Calculated properties

Within PBEsol, BeZn3SSe3 (space group No. 156) is found to have a unit cell volume (8 atoms) of 161.5 Å³ and a volume per atom of 20.19 Å³.

Within r2SCAN, Cs2MgCl4 (space group I4/mmm) is found to have a cell volume V (14 atoms) of 439.3 Å³.

Within r2SCAN, Rb3Ir4Te8 (space group R-3m) is found to have a unit-cell volume (hexagonal axes, 45 atoms) of 1403 Å³.

Within optB86b-vdW, SrPdAg4 (space group F-43m) is found to have a unit cell volume (Z = 4) of 477.8 Å³ and a volume per atom of 19.91 Å³.

Within GAM, SrPdAg (space group No. 74) is found to have a volume of the unit cell (12 atoms) of 293.5 Å³.

Within MEAM (force field), VPt3 (space group Pm-3m) is found to have a cell volume (Z = 1) of 57.72 Å³.

Zr7Ge2As2Te6 (space group No. 166) was studied in PBE, where its unit-cell volume (hexagonal axes, Z = 3) equals 1333 Å³ and its volume per atom equals 26.13 Å³.

ZrSn2Te2Se4 (space group Cm) was studied in rev-vdW-DF2, where its cell volume (Z = 2) equals 514.4 Å³.

Within r2SCAN, BiCu7Sc6O14 (space group No. 148) is found to have a volume of the conventional unit cell (hexagonal axes, 84 atoms) of 1115 Å³.

Within PBE, TaNbS5 (space group No. 6) is found to have a volume of the unit cell (Z = 1) of 173.1 Å³.

LiMg2InO4 (space group No. 139) was studied in r2SCAN+rVV10, where its volume of the unit cell equals 158.1 Å³ and its number of formula units Z equals 2.

Within MACE-MPA-0 (machine-learned potential), BaSr2Sn3O6 (space group No. 5) is found to have a conventional cell volume of 455.0 Å³ and a number of atoms in the cell of 24.

Li2KAgF4 (space group No. 82) was studied in LDA (remark: doubtful: it relaxed to a cell whose proportions differ from the given one's by over 8%), where its volume of the conventional unit cell equals 195.7 Å³ and its number of formula units Z equals 2.

Within SevenNet-l3i5 (machine-learned potential), antiperovskite Ca3SnO (space group Pm-3m) is found to have a conventional cell volume of 114.1 Å³ and a number of atoms in the cell of 5.

Within PBE, BaLu2F8 (space group No. 23) is found to have a volume of the unit cell (22 atoms) of 302.3 Å³.

Rb2PoCl6 (space group Fm-3m) was studied in PBEsol+SOC, where its cell volume V (Z = 4) equals 1102 Å³.

Ca3TiCP2 (space group P-6m2) was studied in PBE, where its unit cell volume (7 atoms) equals 156.4 Å³ and its volume per atom equals 22.35 Å³.

Sr2Zn3Ga4Si (space group No. 115) was studied in PET-MAD-S 1.6 (machine-learned potential), where its unit-cell volume equals 199.4 Å³ and its number of atoms in the cell equals 10.

Within rVV10, tungsten(V) oxytrichloride (WOCl3) (space group No. 63) is found to have a unit cell volume (Z = 4) of 442.7 Å³.

Within PBEsol, Ta4GeP3 (space group No. 5) is found to have a unit cell volume (Z = 2) of 254.3 Å³ and a volume per atom of 15.89 Å³.

AuAg2Bi4 (space group C2/m) was studied in PET-OMAD-S (machine-learned potential), where its conventional cell volume (Z = 2) equals 355.1 Å³ and its volume per atom equals 25.37 Å³.

TaTiSi (space group No. 69) was studied in r2SCAN, where its unit cell volume (24 atoms) equals 377.4 Å³.

Within r2SCAN, Li4Mn3GeP2 (space group No. 99) is found to have a volume of the conventional unit cell of 312.4 Å³, a number of formula units Z of 2 and a volume per atom of 15.62 Å³.

AlPbO2 (space group No. 194) was studied in PBE, where its cell volume V equals 157.4 Å³ and its number of atoms in the cell equals 8.